Simulation summary

compound & symmetry & theory & peak n-type ZT at 900 K with the lattice thermal conductivity scaled from 300 K \\
\hline
NaAgGa2O4 & I-4 & derived from AMSET without the carriers' screening of phonons (r2SCAN's bands fitted to HSE06's, with spin-orbit coupling), and from the phonons' Boltzmann equation (r2SCAN) & 0.1919 \\